First-principles data

- cubic Ga7 Ni16 Tm6 (Fm-3m): a learned potential, on a structure that the potential relaxed and DFT didn't volume after relaxation with a machine-learning interatomic potential instead of DFT 14.39 A^3/atom, MLIP formation energy (MLIP-relaxed structure, no DFT relaxation) -0.583 eV/atom, machine-learned force field energy above the hull of competing phases (MLFF-optimised geometry, not optimised by DFT) -9 meV per atom
- tetragonal Al2 As1 P1 (P-4m2): PET-OMAD-S+D3(BJ) (machine-learned potential) (remark: without LO-TO splitting) highest Γ-point phonon frequency 424 cm⁻¹